Calculated properties

formula	symmetry	case	theory	maximum phonon energy [meV]
BaCa2Ag2Sn2	R-3m	-	PBEsol + spin-orbit coupling	25
InSiTe3	P-31m	electrons	PBEsol on HSE06 bands + spin-orbit coupling	60